Computed values

* monoclinic Ge2 In2 O7 in #12, under 9 GPa: G0W0+BSE refractive index at 589 nm with excitons 1.869
* Sr4HfGe3O12 in P-1, on the lattice of Ca4HfGe3O12: G0W0+BSE refractive index at 589 nm with excitons 1.940
* tetragonal O6 Sr1 Ta2 in #123: G0W0+BSE refractive index at 589 nm with excitons 2.316
* tetragonal In1 Lu1 O8 P2 in #119: HSE06+BSE refractive index at 589 nm with excitons 1.866
* K2NiF4-type Ca2SiO4 in #139: HSE06+BSE refractive index at 589 nm with excitons 1.944; vs experimental value: Ca2SiO4 (β (larnite), P21/c): refractive index = 1.715 (at 589 nm)
* y-Y2Si2O7, (001) biaxial strain, ε = +2%: HSE06+BSE refractive index at 589 nm with excitons 1.826; vs experimental value: unstrained Y2Si2O7 (phase not stated): refractive index = 1.744 (at 589 nm, greatest principal value)